Calculations on beta-Be<sub>3</sub>N<sub>2</sub> with r2SCANh yield a cell volume V (Z = 2) of 67.40 Å³.
Calculations on CsCl-type BaS with r2SCAN+rVV10 yield a cell volume V (2 atoms) of 55.36 Å³ and a volume per atom of 27.68 Å³.
With r2SCAN+U, we obtain for Re2TcO6 [P-31m] a cell volume V (Z = 1) of 95.22 Å³.
With DFT (PBEsol), we obtain for A15 Mo<sub>3</sub>Ga a cell volume V of 118.5 Å³ and a number of atoms in the cell of 8.
Calculations on BaPbTi<sub>2</sub>O<sub>6</sub> [No. 38] with MACE-MPA-0 (machine-learned potential) yield a cell volume V (Z = 2) of 266.1 Å³ and a volume per atom of 13.31 Å³.
With PBEsol+D3, we obtain for Zn<sub>3</sub>SeTe<sub>2</sub> [No. 156] a cell volume V (6 atoms) of 156.6 Å³.
Calculations on Pd<sub>2</sub>AgGa [No. 123] with DFT (PBEsol) yield a cell volume V (4 atoms) of 59.39 Å³.
Calculations on FeGa<sub>2</sub>Si [No. 194] with DFT (PBEsol) yield a cell volume V (8 atoms) of 107.4 Å³.
Calculations on Pd3Sn4 [R-3m] with r2SCAN meta-GGA yield a cell volume V (hexagonal axes, 21 atoms) of 445.2 Å³.
With DFT (PBEsol), we obtain for La<sub>3</sub>CuN<sub>3</sub> [No. 123] a cell volume V of 120.6 Å³ and a number of atoms in the cell of 7.
Calculations on SrCaO2 [P4/mmm] with rigid-ion Morse (force field) yield a cell volume V of 61.35 Å³ and a number of atoms in the cell of 4.
With MACE-MPA-0+D3(BJ) (machine-learned potential), we obtain for CaO a cell volume V of 109.6 Å³ and a number of atoms in the cell of 8.
Calculations on AlO(OH) [Pmn21] with HSE06 hybrid DFT yield a cell volume V of 56.40 Å³ and a number of atoms in the cell of 8.
Calculations on La2YSnSb [Pmc21] with r2SCAN meta-GGA yield a cell volume V (10 atoms) of 320.9 Å³ and a volume per atom of 32.09 Å³.
Calculations on Ti<sub>4</sub>Mn<sub>3</sub>Rh [No. 123] with MACE-MPA-0 (machine-learned potential) yield a cell volume V (Z = 1) of 108.9 Å³.
Calculations on GdNbSiN<sub>4</sub> [No. 9] with r2SCAN+rVV10 yield a cell volume V of 406.6 Å³ and a number of formula units Z of 4.